DFT results

compound & space group & functional & result \\
\hline
Ge3Si3N8 & Pm & CHGNet 0.3.0 (machine-learned potential) & cell volume 163.9 Å³; number of formula units Z 1 \\
Mg$_{2}$Zn$_{3}$SeTe$_{4}$ & Imm2, no. 44 & LDA & unit-cell volume 557.1 Å³; number of atoms in the cell 20 \\